First-principles data

At the GGA-PBEsol level, Ni3Pt4Ru (I4/mmm) shows a polycrystalline transverse sound velocity of 2.622 km s⁻¹ and an elastic Debye temperature θ_D of 369.8 K. At the MACE-MPA-0 (machine-learned potential) level, Ga3InCu2Te8 (F222) shows a polycrystalline transverse sound velocity of 1.463 km s⁻¹ and an elastic Debye temperature θ_D of 154.5 K. According to GGA-PBEsol, ZrHf3O8 (P2/m) has a polycrystalline transverse sound velocity of 3.505 km s⁻¹ and an elastic Debye temperature θ_D of 503.1 K. At the GGA-PBEsol level, GaIrCr (P3m1) (remark: doubtful) shows a polycrystalline transverse sound velocity of 2.245 km s⁻¹ and an elastic Debye temperature θ_D of 317.4 K. According to GGA-PBEsol, AlTiY2C (P4/mmm) has a polycrystalline transverse sound velocity of 4.069 km s⁻¹ and an elastic Debye temperature θ_D of 496.3 K. According to HSE, Pt3GdGe (P4mm) (in the ScPt3Ge lattice) has a polycrystalline transverse sound velocity of 2.138 km s⁻¹ and an elastic Debye temperature θ_D of 271.3 K. At the PET-OMAD-S (machine-learned potential) level, Cd3ZnMg2Se4Te2 (P1) shows a polycrystalline transverse sound velocity of 1.702 km s⁻¹ and an elastic Debye temperature θ_D of 186.8 K. According to r²SCAN, NiSr2O3Br (P4/nmm) (in the Sr2NiO3Cl lattice) has a polycrystalline transverse sound velocity of 3.011 km s⁻¹ and an elastic Debye temperature θ_D of 401.6 K.